{"formula": "MnZnSb2O7", "sg": "C2", "xc": "DFT-r2SCAN", "remark": "another spin order may be lower", "net moment per formula unit [μB]": 5.00}
{"formula": "Ge₂VSbS₅", "sg": "No. 156", "xc": "DFT (LDA)", "remark": "another spin order may be lower", "net moment per formula unit [μB]": 2.00}
{"formula": "ZrRhIrAl", "sg": "F-43m", "xc": "DFT-r2SCAN", "net moment per formula unit [μB]": 0.42}
{"formula": "YBiCu₂S₄", "sg": "No. 156", "xc": "DFT-r2SCAN", "net moment per formula unit [μB]": 0.00}
{"formula": "KCrZrS₄", "sg": "No. 10", "xc": "r²SCAN+rVV10", "net moment per formula unit [μB]": 0.00}
{"formula": "VCo₅Ga₂", "sg": "No. 139", "xc": "DFT-r2SCAN", "net moment per formula unit [μB]": 7.26}
{"formula": "beryllium fluoride", "sg": "No. 1", "xc": "r²SCAN+rVV10", "net moment per formula unit [μB]": 0.00}
{"formula": "Mn₄AsCl₅", "sg": "No. 25", "xc": "r²SCAN+U+rVV10", "net moment per formula unit [μB]": 0.00}
{"formula": "PbFe₂SnO₆", "sg": "No. 146", "xc": "DFT-PBE", "net moment per formula unit [μB]": 0.00}
{"formula": "CaMg₈Cu₄", "sg": "No. 139", "xc": "r²SCAN+rVV10", "net moment per formula unit [μB]": 0.00}
{"formula": "MoWNi₈", "sg": "No. 10", "xc": "r²SCAN+rVV10", "remark": "another spin order may be lower", "net moment per formula unit [μB]": 4.97}
{"formula": "MgHg₄Te₅", "sg": "No. 36", "xc": "r²SCAN+rVV10", "net moment per formula unit [μB]": 0.00}